DFT results

At the OFR2 level, neutral Vac(Zr) in AgAuZrMg (F-43m) (32-atom supercell, referenced to the pure elements) (remark: doubtful: it includes the strain energy of another functional's geometry) shows an E_f of 1.81 eV.